Calculated properties

compound  symmetry  system  method  remark  result
tetragonal Sc-Ru-Fe compound Sc₃Ru₂Fe  P4/mmm, tetragonal  -  MACE-MPA-0 (machine-learned potential)  -  K0 117 GPa
monoclinic AlGaTeSSe  Pc, monoclinic  [100]–[010] shear strain: +2.25%  DFT (r2SCAN)  -  avg. NN distance rNN 2.380 Å; minimum first-shell coordination distance d_min of Al 2.270 Å; largest Al–ligand distance in the first coordination shell 2.669 Å
orthorhombic PbPdP₂O₇  Pnma, orthorhombic  -  DFT (r2SCAN)  -  Bader partial charge averaged over Pb sites 1.62 e; Bader partial charge averaged over Pd sites 0.95 e; Bader partial charge averaged over P sites 3.86 e; Bader partial charge averaged over O sites -1.47 e
orthorhombic Li₂AgAuZrS₄  I222, orthorhombic  -  DFT (LDA)  -  orientationally averaged effective hole mass (harmonic average) 0.710 m₀
BeTe(001) contacted by ScGa  -  -  DFT (r2SCAN)  -  interface energy -0.45 J/m2
hexagonal CaFeOS  P6₃mc, hexagonal  -  r²SCAN and HSE06  -  elastic constant C11 126 GPa; elastic constant C12 56.8 GPa; elastic constant C13 57.9 GPa; elastic constant C33 95.9 GPa; elastic constant C44 35.7 GPa
monoclinic IrAsTe₄  P2/m, monoclinic  193Ir Mössbauer spectrum  r²SCAN+rVV10  -  Ir isomer shift δ (vs. Ir metal) -0.63 mm/s
orthorhombic PdPt₁₄Ge (palladium platinum germanide)  Cmmm, orthorhombic  -  DFT (r2SCAN)  -  distance between nearest platinum atoms 2.68 Å; nearest-neighbour Pt–Ge distance 2.69 Å; nearest-neighbour Pd–Pt distance 2.71 Å
cubic Hf-Rh-Cu compound HfRhCu₄  F4̄3m, cubic  -  DFT (r2SCAN)  -  E_f -0.30 eV per atom
orthorhombic Nb-V-Sn compound Nb₆VSn  Cmmm, orthorhombic  -  DFT (r2SCAN)  -  reflectance at 450 nm 54 %; reflectance at 550 nm 57 %; reflectance at 633 nm 61 %; reflectance at 650 nm 61 %
hexagonal cobalt carbodiimide (CoCN₂)  P6₃/mmc, hexagonal  -  DFT-PBEsol  -  frequency of the lowest Γ-point optical mode (negative values denote imaginary frequencies) 78.23 1/cm
F-43m CdS(100) on I-42d ZnSnAs2(100), fit 2  -  -  hybrid DFT (HSE06)  not checked against measurements  barrier height for holes going from CdS to ZnSnAs₂ -1.19 eV; barrier height for electrons going from ZnSnAs₂ to CdS 0.26 eV
tetragonal MoSi₂(110) grown on cubic HoTl(111)  -  -  r²SCAN+rVV10  -  ideal work of separation 2.36 J/m2; shortest distance across the interface 2.54 Å; interfacial contact potential 1.26 eV
Heusler Ni₂MnGe  -  -  DFT (r2SCAN)  -  imaginary part of the interband dielectric function at 0.5 eV 22; imaginary part of the interband dielectric function at 0.75 eV 12; imaginary part of the interband dielectric function at 1 eV 9.3; imaginary part of the interband dielectric function at 1.25 eV 9.7; imaginary part of the interband dielectric function at 1.5 eV 8.2; imaginary part of the interband dielectric function at 2 eV 14
C6H6CaCl2N2O  Pc  -  r²SCAN+rVV10 and r²SCAN  signs depend on the cell's orientation  e31 component of the piezoelectric stress tensor 0.02 C/m2; e32 component of the piezoelectric stress tensor 0.11 C/m2; e33 component of the piezoelectric stress tensor 0.05 C/m2; e35 component of the piezoelectric stress tensor -0.02 C/m2
hexagonal Sc₃Ru₃AsP₂  P6̄2m, hexagonal  -  DFT (r2SCAN)  -  As 4p PDOS per atom integrated over occupied states 3.4; As 4p-band center vs. EF (occupied states) -5.32 eV; P 3p PDOS per atom integrated over occupied states 3.9; P 3p-band center vs. EF (occupied states) -4.34 eV